Calculated properties

r2SCAN gives ZrFePt2 [I4/mmm] a Zr 4d partial density of states at the Fermi level per eV per Zr atom of 0.56, a Fe 3d partial density of states at the Fermi level per eV per Fe atom of 0.67 and a Pt 5d partial density of states at the Fermi level per eV per Pt atom of 0.13.

r2SCAN predicts that orthorhombic MgAgGa [Pmma] has an Ag 4d partial density of states at the Fermi level per eV per Ag atom of 0.037, a Ga 4s partial density of states at the Fermi level per eV per Ga atom of 0.079 and a Ga 4p partial density of states at the Fermi level per eV per Ga atom of 0.40.

r2SCAN predicts that SrCu2ZnAl [Imm2] has a Sr 4d partial density of states at the Fermi level per eV per Sr atom of 0.47, a Cu 3d partial density of states at the Fermi level per eV per Cu atom of 0.092, a Zn 3d partial density of states at the Fermi level per eV per Zn atom of 0.010 and an Al 3p partial density of states at the Fermi level per eV per Al atom of 0.67.

r²SCAN+rVV10 gives 1T-NiTe$_2$ a Ni 3d partial density of states at the Fermi level per eV per Ni atom of 0.54, a Te 5s partial density of states at the Fermi level per eV per Te atom of 0.026 and a Te 5p partial density of states at the Fermi level per eV per Te atom of 0.44.

r2SCAN gives orthorhombic IrPtZn$_6$ [Pmm2] an Ir 5d partial density of states at the Fermi level per eV per Ir atom of 0.49, a Pt 5d partial density of states at the Fermi level per eV per Pt atom of 0.20 and a Zn 3d partial density of states at the Fermi level per eV per Zn atom of 0.008.

r2SCAN gives tetragonal ScGeTe [P4/nmm] a Sc 3d partial density of states at the Fermi level per eV per Sc atom of 0.57, a Ge 4s partial density of states at the Fermi level per eV per Ge atom of 0.043, a Ge 4p partial density of states at the Fermi level per eV per Ge atom of 0.47, a Te 5s partial density of states at the Fermi level per eV per Te atom of 0.008 and a Te 5p partial density of states at the Fermi level per eV per Te atom of 0.30.

r2SCAN gives orthorhombic TbNiGe$_2$ [Cmcm] a Tb 5d partial density of states at the Fermi level per eV per Tb atom of 0.46, a Ni 3d partial density of states at the Fermi level per eV per Ni atom of 0.46, a Ge 4s partial density of states at the Fermi level per eV per Ge atom of 0.055 and a Ge 4p partial density of states at the Fermi level per eV per Ge atom of 0.22.

r2SCAN predicts that Mg4Ni2In3 [C2/m] has a Ni 3d partial density of states at the Fermi level per eV per Ni atom of 0.35, an In 5s partial density of states at the Fermi level per eV per In atom of 0.048 and an In 5p partial density of states at the Fermi level per eV per In atom of 0.38.